DFT results

Formula	Space group	Functional	Electron Frohlich coupling	Electron polaron binding [meV]	Electron polaron mass [m_e]	Hole Frohlich coupling	Hole polaron binding [meV]	Mean longitudinal polar phonon [meV]
In<sub>2</sub>Zn<sub>3</sub>Se<sub>6</sub>	R3, #146	r2SCAN+rVV10 and r2SCAN	0.451	11	0.15	1.05	27	25